Calculations on Cu2GaAlSe2S2 (No. 5) with AMSET without the carriers' screening of phonons (r2SCAN's bands fitted to HSE06's, with spin-orbit coupling) yield a ratio of POP to total scattering rate for electrons in the pristine crystal at T = 900 K of 92 %, a thermoelectric power factor (PF) anisotropy ratio, best/worst axis, with electron doping optimised for the best axis (AMSET, T = 900 K) of 1.1, an n-type PF_max at 900 K (AMSET, best axis) of 7.8 μW/(cm K²), an n-type electrical conductivity from AMSET at a carrier density of 10¹⁹ cm⁻³ and T = 900 K of 111 S/cm and an electron drift mobility μ computed using AMSET at a carrier density of 10¹⁹ cm⁻³ and 900 K of 69 cm²/Vs.
Calculations on PdSeS (No. 29) (temperature: 900, bands: hse06, carriers: electrons, doping: 19) with AMSET without the carriers' screening of phonons (r2SCAN's bands fitted to HSE06's, with spin-orbit coupling) yield a ratio of POP to total scattering rate for electrons in the pristine crystal at T = 900 K of 65 %, a polar optical phonon scattering rate of electrons in the pure crystal at 900 K of 25.3 per ps, an n-type electrical conductivity from AMSET at a carrier density of 10¹⁹ cm⁻³ and T = 900 K of 71 S/cm and an AMSET-predicted Seebeck coefficient α at 900 K for 10¹⁹ cm⁻³ electron doping of -458 uV/K.
With AMSET without the carriers' screening of phonons (r2SCAN's bands fitted to HSE06's, with spin-orbit coupling), we obtain for Y3GaO6 (No. 36) a ratio of POP to total scattering rate for electrons in the pristine crystal at T = 900 K of 99 %, a thermoelectric power factor (PF) anisotropy ratio, best/worst axis, with electron doping optimised for the best axis (AMSET, T = 900 K) of 1.3, an n-type PF_max at 900 K (AMSET, best axis) of 2.1 μW/(cm K²), an n-type electrical conductivity from AMSET at a carrier density of 10¹⁹ cm⁻³ and T = 900 K of 10 S/cm and an electron drift mobility μ computed using AMSET at a carrier density of 10¹⁹ cm⁻³ and 900 K of 6 cm²/Vs.